According to r2SCAN+rVV10, the Cr(110)–MoO2(100) interface has a work of separation of 2.77 J/m², a work of adhesion (capped at twice the metal surface energy) of 2.77 J/m², a wetting angle θ of 97 ° and an equilibrium interface separation deq of 1.57 Å.